Ag2WS4 [I-42m] by r²SCAN+rVV10 shifted to the HSE06 gap → refractive index extrapolated to infinite wavelength 2.60, optical dielectric constant 6.76, index of refraction at 589 nm 2.95, zero-frequency electronic birefringence Δn(0) 0.085, birefringence (λ = 589 nm) 0.016, optical absorption edge at 1 μm⁻¹ (direct transitions only) 2.50 eV
non-crystalline N₅₇.₁₄Si₄₂.₈₆, bismuth substituting for silicon (Bi_Si), mean of the individual site values by HSE06 (remark: this method failed its lab check in oxides; a learned potential made the glass; only 1 of 6 sites gave a value) → effective U for charge state -1 3.26 eV
tetragonal Ta₃Pd₂(101) [I4/mmm, no. 139], a half-occupied layer of Ta termination above Pd, Ta and Ta by r²SCAN → surface energy γ 2.72 J m⁻²
tetragonal Nb₂Ni₂Au [P4/mbm, no. 127] by r²SCAN → 450 nm reflectance 56 %, 550 nm reflectance 55 %, 633 nm reflectance 53 %, 650 nm reflectance 54 %
tetragonal Y₂Ti₂O₅S₂ [I4/mmm, no. 139], conduction electrons by r²SCAN with spin–orbit coupling (remark: The undoped crystal's own electrons and holes change the coefficient by 10 μV/K or more up to 10¹⁸ per cm³ at 900 K, and the second set's often at heavier doping and lower temperature too. Those values hang on the gap, and on giving electrons and holes the same relaxation time. r2SCAN usually makes a gap too narrow. HSE06 gives these bands a gap of 1.91 eV) → thermopower S with 1e+18 carriers/cm³ at 900 K -600 uV/K, thermopower S with 1e+19 carriers/cm³ at 900 K -473 uV/K, thermopower S with 1e+20 carriers/cm³ at 900 K -276 uV/K, thermopower S with 1e+21 carriers/cm³ at 900 K -91 uV/K
hexagonal Li3P [P63/mmc] by HSE06 → calculated band gap E_g 1.30 eV
hexagonal VCoGa [P6̄2m, no. 189] by r²SCAN → net magnetization 0.00 Bohr magnetons per atom
trigonal SnAs₄Se₇ [P3̄m1, no. 164] by HSE06 with spin–orbit coupling → undoped electrical conductivity over relaxation time at 300 K 0.00096 ×10¹⁸ per Ω m s, undoped electrical conductivity over relaxation time at 600 K 0.11 ×10¹⁸ per Ω m s, undoped electrical conductivity over relaxation time at 900 K 0.60 ×10¹⁸ per Ω m s